Calculated properties

Compound  Space group  Functional  Result
LuSb3O9  Cc  r2SCAN+rVV10  unit cell volume (52 atoms) 676.5 Å³
TaMg2S3  P-3m1  GGA-PBEsol  unit cell volume 97.92 Å³; number of atoms in the cell 6
RhCu  Pmma  PET-OMat-S (machine-learned potential)  unit cell volume (Z = 2) 52.61 Å³
ordered CuI0.75Br0.25  P-43m  HSE06+D3  unit cell volume (8 atoms) 203.6 Å³
Ba3Sb2S7  P1  r2SCAN+rVV10  unit cell volume 370.1 Å³; number of atoms in the cell 12
barium hexafluorostannate  Fm-3m  PET-MAD-S 1.6 (machine-learned potential)  unit cell volume (Z = 4) 767.2 Å³
PbBaSO6  P312  DFT-LDA  unit cell volume (Z = 1) 126.5 Å³
NaKSe  Pnma  vdW-DF-cx  unit cell volume 337.0 Å³; number of atoms in the cell 12
ZnFe6Ge  P2/m  DFT-LDA  unit cell volume 90.88 Å³; number of atoms in the cell 8
Ge3Sn  P3m1  PET-MAD-S 1.6 (machine-learned potential)  unit cell volume 104.5 Å³; number of formula units Z 1
PbCsSb  P3m1  r2SCAN-L  unit cell volume (3 atoms) 130.5 Å³
Cd4RbP2As  P4/mmm  HSE  unit cell volume 212.6 Å³; number of formula units Z 1; volume per atom 26.58 Å³
Ga4SeS3  P1  MACE-MPA-0+D3(BJ) (machine-learned potential)  unit cell volume 182.8 Å³; number of formula units Z 1
Mn3CrLi5As4  Cm  r²SCAN  unit cell volume (Z = 2) 439.7 Å³; volume per atom 16.91 Å³
Ca7B2  R-3  r²SCAN  unit cell volume (hexagonal axes, 27 atoms) 948.2 Å³
V2TaN  C2/m  r²SCAN  unit cell volume 99.01 Å³; number of formula units Z 2